Q: What does SevenNet-l3i5 (machine-learned potential) give for Sr3PbZr4Se12 (Pm)?
A: The unit cell volume (Z = 1) is 533.5 Å³.

Task: estimate the DFT (r2SCAN) result for Dion–Jacobson LaNb₂O₇Rb (Imma).
Answer: unit cell volume (Z = 4) 671.9 Å³ and volume per atom 15.27 Å³

Task: estimate the PET-MAD-S 1.6 (machine-learned potential) result for CaGeZn (F4̄3m).
Answer: unit cell volume (12 atoms) 259.7 Å³

Q: What does DFT (PBEsol) give for AlF₈In₂Y (P1̄)?
A: The unit cell volume is 188.9 Å³ and the number of atoms in the cell is 12.

Task: estimate the SevenNet-l3i5 (machine-learned potential) result for NaLiSr2H6 (Fm-3m).
Answer: unit cell volume 495.3 Å³, number of atoms in the cell 40 and volume per atom 12.38 Å³

Task: estimate the r²SCAN+D4 result for α-MoO3 (Pnma).
Answer: unit cell volume 201.1 Å³ and number of atoms in the cell 16

Q: What does hybrid DFT (HSE06) give for HfNbNi₂Si₄ (P4mm) (remark: doubtful)?
A: The unit cell volume (Z = 1) is 113.6 Å³.

Q: What does DFT (r2SCAN) give for NSc₂Sn₂Y₂ (I4/mmm)?
A: The unit cell volume (Z = 2) is 311.9 Å³.

Q: What does MACE-MPA-0 (machine-learned potential) give for Au5CuSn6 (C2/m)?
A: The unit cell volume is 555.2 Å³ and the number of formula units Z is 2.

Q: What does optB86b-vdW give for AsBr₂Pb₄Sb (P2/m)?
A: The unit cell volume is 254.7 Å³ and the number of atoms in the cell is 8.

Task: estimate the r²SCAN+D4 result for CN2S2Cl2 (P-1).
Answer: unit cell volume 279.9 Å³, number of formula units Z 2 and volume per atom 19.99 Å³

Task: estimate the DFT (r2SCAN) result for Cd₃FeLu₄ (P4/mmm).
Answer: unit cell volume 177.7 Å³, number of atoms in the cell 8 and volume per atom 22.21 Å³

Task: estimate the r²SCAN+rVV10 result for LuRbS₂ (R3̄m).
Answer: unit cell volume (hexagonal axes) 308.3 Å³ and number of atoms in the cell 12

Q: What does PET-OMat-S (machine-learned potential) give for Cu3Au-type Ag₃Au?
A: The unit cell volume is 71.26 Å³, the number of formula units Z is 1 and the volume per atom is 17.81 Å³.

Q: What does DFT (PBE) give for B20 CoSi?
A: The unit cell volume is 86.96 Å³, the number of atoms in the cell is 8 and the volume per atom is 10.87 Å³.

Task: estimate the DFT-LDA result for SeTe₅Zn₆ (P31m).
Answer: unit cell volume 322.2 Å³ and number of atoms in the cell 12

Task: estimate the DFT (r2SCAN) result for MgPd₂Zn (I4/mmm).
Answer: unit cell volume 117.4 Å³ and number of formula units Z 2

Q: What does DFT (r2SCAN) give for Mg₃Se₂Te₂Zn (C2)?
A: The unit cell volume (16 atoms) is 459.5 Å³.

Q: What does DFT (PBEsol) give for FeNi₂Pd (I4/mmm)?
A: The unit cell volume is 94.21 Å³, the number of atoms in the cell is 8 and the volume per atom is 11.78 Å³.

Q: What does DFT (r2SCAN) give for Cu₄MoNi₃ (P4̄m2) (remark: doubtful)?
A: The unit cell volume is 93.09 Å³ and the number of atoms in the cell is 8.

Q: What does GFN1-xTB (tight binding) give for AlAs₂Ga (Cm)?
A: The unit cell volume is 364.9 Å³ and the number of formula units Z is 4.

Q: What does PET-OMat-S (machine-learned potential) give for GaAl2Sb3 (C2221)?
A: The unit cell volume (Z = 4) is 724.2 Å³.

Task: estimate the DFT (PBEsol) result for CaSe₃Sr₂ (P3̄m1).
Answer: unit cell volume (6 atoms) 170.0 Å³

Q: What does DFT (PBEsol) give for FSbSr₂ (P4/mmm)?
A: The unit cell volume is 114.7 Å³, the number of atoms in the cell is 4 and the volume per atom is 28.67 Å³.